First-principles data

| crystal | space group | theory | result |
|---|---|---|---|
| NaTlSe2 | R-3m | BEEF-vdW | unit cell volume (hexagonal axes, Z = 3) 321.6 Å³ |
| Mg4Cu3O7 | R-3m | GGA-PBE | unit-cell volume (hexagonal axes) 403.0 Å³; number of formula units Z 3 |
| Mg4Zr | I4/mmm | r²SCAN | unit cell volume (Z = 2) 222.9 Å³ |
| Zr2N2O | C2/m | CHGNet 0.3.0 (machine-learned potential) | cell volume V 375.9 Å³; number of atoms in the cell 30 |
| HfC (hafnium(IV) carbide) | P-6m2 | PET-OMat-S (machine-learned potential) | volume of the unit cell 26.28 Å³; number of formula units Z 1 |
| Ni6CuAgSnPb11 | Pm | SevenNet-0 (machine-learned potential) | conventional cell volume 455.2 Å³; number of atoms in the cell 20; volume per atom 22.76 Å³ |
| Zn6S5Se | P31m | HSE | unit cell volume (12 atoms) 245.8 Å³ |
| SrCu2SiSe4 | I222 | GGA-PBE | unit cell volume 387.4 Å³; number of atoms in the cell 16; volume per atom 24.21 Å³ |
| TaWPd2 | P4mm | rev-vdW-DF2 | volume of the conventional unit cell 63.42 Å³; number of atoms in the cell 4 |
| In3Al2P2As3 | R3m | GGA-PBEsol | unit cell volume (hexagonal axes, 30 atoms) 745.5 Å³; volume per atom 24.85 Å³ |
| PdSeS | P2_1/c | GGA-PBEsol | volume of the unit cell 242.9 Å³; number of atoms in the cell 12; volume per atom 20.24 Å³ |
| KIn2F7 | Cmmm | GGA-PBEsol | cell volume (Z = 2) 301.6 Å³; volume per atom 15.08 Å³ |
| InB3N2P2 | P21/m | PBE+D3(BJ) | unit cell volume (Z = 2) 215.4 Å³; volume per atom 13.47 Å³ |
| PbSiGe2 | I-42d | PET-OMAD-S (machine-learned potential) | unit cell volume (Z = 4) 412.4 Å³ |
| In4AlAs5 | I-4m2 | LDA | conventional cell volume 527.6 Å³; number of formula units Z 2 |
| Mg2Hg | Pnma | MACE-MPA-0 (machine-learned potential) | conventional cell volume (Z = 4) 259.1 Å³; volume per atom 21.59 Å³ |
| Mg4ZnS4Te | Cm | GGA-PBEsol | volume of the unit cell 473.5 Å³; number of formula units Z 2; volume per atom 23.67 Å³ |
| CaInSn4 | C2/m | HSE | conventional cell volume (Z = 2) 336.3 Å³ |
| CuHg3O4 | P-4 | r²SCAN+U | unit cell volume 468.2 Å³; number of formula units Z 4; volume per atom 14.63 Å³ |
| Li3BiO4 | P4_2/mnm | r²SCAN | volume of the unit cell (32 atoms) 321.9 Å³ |
| Mg4SeTe3 | P-4m2 | r²SCAN | unit cell volume 253.3 Å³; number of formula units Z 1 |
| HfPt5 | Cmmm | HSE12s | unit-cell volume (12 atoms) 188.6 Å³; volume per atom 15.72 Å³ |
| C20H10N2 | P-1 | rVV10 | unit-cell volume (Z = 2) 636.1 Å³ |
| α-plumbic oxide | - | r²SCAN | volume of the conventional unit cell 165.3 Å³; number of formula units Z 4 |